{"compound": "Ra3MgNb2O9", "space_group": "P-3m1", "method": "r²SCAN shifted to the HSE06 gap", "absorption threshold for vertical transitions at α = 1 μm⁻¹ [eV]": 4.50, "calculated offset of the absorption onset above the band gap [eV]": 0.20, "absorption threshold for vertical transitions at α = 10 μm⁻¹ [eV]": 4.76, "coefficient of direct absorption for 589 nm light [per μm]": 0.00, "theoretical maximum power conversion efficiency of a 0.5 μm thick solar cell from direct absorption [%]": 0.0}
{"compound": "C12H10Cl2N2S2", "space_group": "P21/c", "method": "r²SCAN+rVV10 shifted to the HSE06 gap", "absorption threshold for vertical transitions at α = 1 μm⁻¹ [eV]": 3.82, "calculated offset of the absorption onset above the band gap [eV]": 0.25, "absorption threshold for vertical transitions at α = 10 μm⁻¹ [eV]": 3.82, "coefficient of direct absorption for 589 nm light [per μm]": 0.00, "theoretical maximum power conversion efficiency of a 0.5 μm thick solar cell from direct absorption [%]": 0.2}
{"compound": "C18H18CuN8O16", "space_group": "P-1", "method": "r²SCAN+rVV10 shifted to the HSE06 gap", "absorption threshold for vertical transitions at α = 1 μm⁻¹ [eV]": 3.07, "calculated offset of the absorption onset above the band gap [eV]": 0.09, "absorption threshold for vertical transitions at α = 10 μm⁻¹ [eV]": 3.36, "coefficient of direct absorption for 589 nm light [per μm]": 0.00, "theoretical maximum power conversion efficiency of a 0.5 μm thick solar cell from direct absorption [%]": 3.9}
{"compound": "Sr2VO4Cl", "space_group": "Pbcm", "method": "r²SCAN shifted to the HSE06 gap", "absorption threshold for vertical transitions at α = 1 μm⁻¹ [eV]": 5.37, "calculated offset of the absorption onset above the band gap [eV]": 0.07, "absorption threshold for vertical transitions at α = 10 μm⁻¹ [eV]": 5.59, "coefficient of direct absorption for 589 nm light [per μm]": 0.00, "theoretical maximum power conversion efficiency of a 0.5 μm thick solar cell from direct absorption [%]": 0.0}
{"compound": "NaTlP2O6", "space_group": "C2/c", "method": "r²SCAN shifted to the HSE06 gap", "absorption threshold for vertical transitions at α = 1 μm⁻¹ [eV]": 5.76, "calculated offset of the absorption onset above the band gap [eV]": 0.38, "absorption threshold for vertical transitions at α = 10 μm⁻¹ [eV]": 5.80, "coefficient of direct absorption for 589 nm light [per μm]": 0.00, "theoretical maximum power conversion efficiency of a 0.5 μm thick solar cell from direct absorption [%]": 0.0}
{"compound": "Rb3MgBr5", "space_group": "I4/mcm", "method": "r²SCAN+rVV10 shifted to the HSE06 gap", "absorption threshold for vertical transitions at α = 1 μm⁻¹ [eV]": 5.14, "calculated offset of the absorption onset above the band gap [eV]": 0.23, "absorption threshold for vertical transitions at α = 10 μm⁻¹ [eV]": 6.52, "coefficient of direct absorption for 589 nm light [per μm]": 0.00, "theoretical maximum power conversion efficiency of a 0.5 μm thick solar cell from direct absorption [%]": 0.0}
{"compound": "C14H11Cl2N", "space_group": "P21", "method": "r²SCAN+rVV10 shifted to the HSE06 gap", "absorption threshold for vertical transitions at α = 1 μm⁻¹ [eV]": 3.06, "calculated offset of the absorption onset above the band gap [eV]": 0.00, "absorption threshold for vertical transitions at α = 10 μm⁻¹ [eV]": 3.06, "coefficient of direct absorption for 589 nm light [per μm]": 0.00, "theoretical maximum power conversion efficiency of a 0.5 μm thick solar cell from direct absorption [%]": 4.0}
{"compound": "Rb4HCl2F", "space_group": "P2/m", "method": "r²SCAN+rVV10 shifted to the HSE06 gap", "absorption threshold for vertical transitions at α = 1 μm⁻¹ [eV]": 5.26, "calculated offset of the absorption onset above the band gap [eV]": 0.22, "absorption threshold for vertical transitions at α = 10 μm⁻¹ [eV]": 5.45, "coefficient of direct absorption for 589 nm light [per μm]": 0.00, "theoretical maximum power conversion efficiency of a 0.5 μm thick solar cell from direct absorption [%]": 0.0}
{"compound": "cryolite-type sodium yttrium chloride", "method": "r²SCAN+rVV10 shifted to the HSE06 gap", "absorption threshold for vertical transitions at α = 1 μm⁻¹ [eV]": 6.76, "calculated offset of the absorption onset above the band gap [eV]": 0.09, "absorption threshold for vertical transitions at α = 10 μm⁻¹ [eV]": 6.82, "coefficient of direct absorption for 589 nm light [per μm]": 0.00, "theoretical maximum power conversion efficiency of a 0.5 μm thick solar cell from direct absorption [%]": 0.0}
{"compound": "Rb4Sm3BiSe8", "space_group": "R-3m", "method": "r²SCAN+rVV10 shifted to the HSE06 gap", "remark": "4f levels left out", "absorption threshold for vertical transitions at α = 1 μm⁻¹ [eV]": 3.05, "calculated offset of the absorption onset above the band gap [eV]": 0.15, "absorption threshold for vertical transitions at α = 10 μm⁻¹ [eV]": 3.43, "coefficient of direct absorption for 589 nm light [per μm]": 0.00, "theoretical maximum power conversion efficiency of a 0.5 μm thick solar cell from direct absorption [%]": 3.9}
{"compound": "C16H6Cu2N16", "space_group": "P21/c", "method": "r²SCAN+rVV10 shifted to the HSE06 gap", "absorption threshold for vertical transitions at α = 1 μm⁻¹ [eV]": 3.08, "calculated offset of the absorption onset above the band gap [eV]": 0.04, "absorption threshold for vertical transitions at α = 10 μm⁻¹ [eV]": 3.09, "coefficient of direct absorption for 589 nm light [per μm]": 0.00, "theoretical maximum power conversion efficiency of a 0.5 μm thick solar cell from direct absorption [%]": 3.4}
{"compound": "C6H7BrN2O3Pb", "space_group": "P21/c", "method": "r²SCAN+rVV10 shifted to the HSE06 gap", "absorption threshold for vertical transitions at α = 1 μm⁻¹ [eV]": 3.43, "calculated offset of the absorption onset above the band gap [eV]": 0.36, "absorption threshold for vertical transitions at α = 10 μm⁻¹ [eV]": 4.50, "coefficient of direct absorption for 589 nm light [per μm]": 0.00, "theoretical maximum power conversion efficiency of a 0.5 μm thick solar cell from direct absorption [%]": 1.8}
{"compound": "Cs5BrF4", "space_group": "C2/m", "method": "r²SCAN+rVV10 shifted to the HSE06 gap", "absorption threshold for vertical transitions at α = 1 μm⁻¹ [eV]": 6.24, "calculated offset of the absorption onset above the band gap [eV]": 0.44, "absorption threshold for vertical transitions at α = 10 μm⁻¹ [eV]": 7.03, "coefficient of direct absorption for 589 nm light [per μm]": 0.00, "theoretical maximum power conversion efficiency of a 0.5 μm thick solar cell from direct absorption [%]": 0.0}
{"compound": "NaAlNpO5", "space_group": "C2/c", "method": "r²SCAN shifted to the HSE06 gap", "absorption threshold for vertical transitions at α = 1 μm⁻¹ [eV]": 4.43, "calculated offset of the absorption onset above the band gap [eV]": 0.69, "absorption threshold for vertical transitions at α = 10 μm⁻¹ [eV]": 4.61, "coefficient of direct absorption for 589 nm light [per μm]": 0.00, "theoretical maximum power conversion efficiency of a 0.5 μm thick solar cell from direct absorption [%]": 0.0}
{"compound": "KZnScS3", "space_group": "Cmcm", "method": "r²SCAN shifted to the HSE06 gap", "absorption threshold for vertical transitions at α = 1 μm⁻¹ [eV]": 3.26, "calculated offset of the absorption onset above the band gap [eV]": 0.09, "absorption threshold for vertical transitions at α = 10 μm⁻¹ [eV]": 3.71, "coefficient of direct absorption for 589 nm light [per μm]": 0.00, "theoretical maximum power conversion efficiency of a 0.5 μm thick solar cell from direct absorption [%]": 2.4}
{"compound": "C2H6O6S2Zn", "space_group": "Cc", "method": "r²SCAN+rVV10 shifted to the HSE06 gap", "absorption threshold for vertical transitions at α = 1 μm⁻¹ [eV]": 5.60, "calculated offset of the absorption onset above the band gap [eV]": 0.14, "absorption threshold for vertical transitions at α = 10 μm⁻¹ [eV]": 6.31, "coefficient of direct absorption for 589 nm light [per μm]": 0.00, "theoretical maximum power conversion efficiency of a 0.5 μm thick solar cell from direct absorption [%]": 0.0}